DFT results

Q: What does r²SCAN give for CaFe2Si2 (calcium iron silicide) (No. 139)?
A: The nearest-neighbour Fe–Si distance is 2.37 angstrom and the nearest-neighbour Ca–Si distance is 3.03 angstrom.

Task: estimate the PET-OMAD-S (machine-learned potential) result for WTiSiGe (No. 25).
Answer: G_VRH 57.67 GPa, modulus of elasticity (Hill average) 155.5 GPa, Poisson's ratio ν_H in the Hill approximation 0.348, longitudinal acoustic velocity (polycrystalline average) 5.173 km s⁻¹, transverse acoustic velocity v_T in polycrystalline form 2.497 km s⁻¹ and Debye temperature from elastic constants 339.4 K

Q: What does r2SCAN+rVV10 give for RbMgInP2 (rubidium magnesium indium phosphide) (No. 12)?
A: The electron effective mass along [010] is 0.12 m_e, the m_e* at 13° from the ab-plane normal is 0.35 m_e and the electron effective mass m_e* at 13° from a is 0.41 m_e.

Task: estimate the PET-OMAD-S (machine-learned potential) result for ordered Ba0.5Sr0.5AgP (No. 164) (remark: without LO-TO splitting).
Answer: ω_max(Γ) 239 cm-1

Task: estimate the r²SCAN result for Sc6PtP2S3 (No. 12).
Answer: nearest-neighbour Sc–S distance 2.60 angstrom, nearest-neighbour Sc–P distance 2.61 angstrom and nearest-neighbour Sc–Pt distance 2.65 angstrom

Q: What does SevenNet-l3i5 (machine-learned potential) give for Pt3O4 (Pm-3n) (-1.5% uniaxial strain along [001], other dimensions held)?
A: The E_strained − E_unstrained is 2.724 meV atom⁻¹ and the uniaxial stress (tension positive) is -4.544 GPa.

Task: estimate the r2SCAN + SOC result for the Co-Ni-Rh compound CoNi3Rh3 (No. 176).
Answer: μ_orb of Co (spins ∥ c) 0.090 Bohr magnetons, μ_orb of Ni (spins ∥ c) 0.056 Bohr magnetons and μ_orb of Ni (spins ∥ a) 0.056 Bohr magnetons

Q: What does r2SCAN+rVV10 give for Rb2TaCl6 (rubidium tantalum chloride) (No. 139)?
A: The AFM–PM transition temperature T_N is 11 K, the mean-field transition temperature T_MF is 26 K, the paramagnetic Curie–Weiss temperature is -24 K, the total magnon bandwidth W_mag is 14 meV and the maximum magnon velocity is 10 km s⁻¹.